DFT results

With HSEsol, we obtain for Zr<sub>2</sub>Ta<sub>2</sub>CN (P2/m) a theoretical E<sub>g</sub> of 0.00 eV.

Calculations on CaScCo2Pb2 (P-3m1) with GGA-PBEsol yield a lowest zone-centre optic mode frequency (negative when imaginary) of 79.51 1/cm.

Calculations on the (001) surface of BaZn2Sn2 (P4/nmm) (ending in half a plane of Ba over Sn and, on the other side, ending in half a plane of Ba over Zn) with r²SCAN yield a surface energy averaged over both terminations of 0.94 J/m² and a half the trace of the mean surface stress tensor (tensile positive) of 0.4 N/m.

Calculations on C<sub>10</sub>H<sub>9</sub>ClO<sub>2</sub> (P-1) with r²SCAN+rVV10 yield a ratio of bulk to shear moduli (K/G) of 2.50, a longitudinal wave speed c<sub>L</sub> of 3.82 km s⁻¹, a shear wave velocity of 1.95 km s⁻¹, a mean acoustic wave velocity of 2.19 km s⁻¹, a characteristic Debye temperature Θ of 305 K and a minimal lattice thermal conductivity (k<sub>min</sub>) of 0.95 W/m-K.

Calculations on C5H4O2N2 (P21/m) with r²SCAN+rVV10 yield a first-neighbor distance r(H–O) of 1.05 Å, a first-neighbor distance r(C–H) of 1.08 Å, a first-neighbor distance r(C–O) of 1.22 Å and a first-neighbor distance r(C–N) of 1.33 Å.

With WC, we obtain for HfAuCuZn (F-43m) (remark: without LO-TO splitting) a highest optical phonon frequency at Γ of 169 1/cm.

Calculations on PoCl (C2/m) with r²SCAN+rVV10 yield a conduction-band effective mass along b of 0.11 m_e, a m<sub>e</sub>* along a of 0.31 m_e and a conduction-band effective mass normal to the (001) plane of 5.0 m_e.

With r²SCAN, we obtain for Mg<sub>3</sub>NiIr<sub>2</sub>In<sub>3</sub> (P-62m) a first-neighbor distance r(Ni–In) of 2.62 Å, a first-neighbor distance r(Ir–In) of 2.77 Å and a first-neighbor distance r(Mg–Ir) of 2.82 Å.

With optB88-vdW, we obtain for GeSi2 (P-3m1) (at 1.5 GPa) a mean atomic volume of 21.2 Å³ per atom.

Calculations on Mg<sub>8</sub>Pt<sub>2</sub>In (C2/m) with r²SCAN yield a platinum 5d occupation number per atom of 9.5, an occupied Pt 5d band centre relative to E<sub>F</sub> of -3.42 eV, an indium 5s occupation number per atom of 1.7, an occupied In 5s band centre relative to E<sub>F</sub> of -5.76 eV, an indium 5p occupation number per atom of 3.8 and an occupied In 5p band centre relative to E<sub>F</sub> of -2.37 eV.

Calculations on Y<sub>6</sub>PoO<sub>12</sub> (R-3) with r²SCAN yield a heat of formation of -3.29 eV/atom.

With r²SCAN, we obtain for Ba<sub>2</sub>AgO<sub>2</sub>Cl<sub>2</sub> (I4/mmm) a silver 4d density of states at the Fermi energy per eV per silver atom of 0.26, a barium 5d density of states at the Fermi energy per eV per barium atom of 0.006, an oxygen 2p density of states at the Fermi energy per eV per oxygen atom of 0.16 and a chlorine 3p density of states at the Fermi energy per eV per chlorine atom of 0.008.

Calculations on AgCd2AlS4 (I-42m) with HSE yield a theoretical smallest direct gap of 2.53 eV.

Calculations on CsZn4BiAs2 (P4/mmm) (at 0.5 GPa) with GGA-PBEsol yield a mean atomic volume of 24.0 Å³ per atom.

With HSE06+SOC, we obtain for electron transport in bismuth oxysulfide (Pnnm) a maximum power factor per unit relaxation time (PF/τ) at 300 K of 3.0 ×10¹⁰ W/(m K² s), a maximum power factor per unit relaxation time (PF/τ) at 600 K of 10 ×10¹⁰ W/(m K² s) and a maximum power factor per unit relaxation time (PF/τ) at 900 K of 21 ×10¹⁰ W/(m K² s).

With HSE, we obtain for K<sub>2</sub>HgSnSe<sub>4</sub> (I-42m) (+3% (001) biaxial strain) a lowest zone-centre optic mode frequency (negative when imaginary) of 37.01 1/cm.